Calculated properties

1. Fe3Ge2 (space group #166): DFT (PBE) net magnetic moment 1.02 μB/atom; vs expt.: Fe1.5Ge (alloy, Ni2In type, P63/mmc): saturation moment per atom 0.84 μB
2. KRbCsTe3 (space group #38): r2SCAN+rVV10 net magnetic moment 0.00 μB/atom
3. Be2Ir2Gd (space group #139): DFT (r2SCAN) net magnetic moment 1.43 μB/atom
4. NbSnS2 (space group #194): r2SCAN+rVV10 net magnetic moment 0.00 μB/atom
5. Ru2ScP2 (space group #139): DFT (r2SCAN) net magnetic moment 0.00 μB/atom
6. Sn2CrNaS6 (space group #162): r2SCAN+rVV10 net magnetic moment 0.00 μB/atom
7. BaLa2S4 (space group Pnma): hybrid DFT (HSE06) net magnetic moment 0.00 μB/atom
8. Na2GeSe3 (space group #12): DFT (r2SCAN) net magnetic moment 0.00 μB/atom
9. TaRb3O4 (space group #121): DFT (r2SCAN) net magnetic moment 0.00 μB/atom
10. Ba2AgGa (space group Amm2): DFT (r2SCAN) net magnetic moment 0.00 μB/atom
11. As2PoTe2 (space group #12): r2SCAN+rVV10 net magnetic moment 0.00 μB/atom
12. CsBr2F (space group #123): optB86b-vdW net magnetic moment 0.00 μB/atom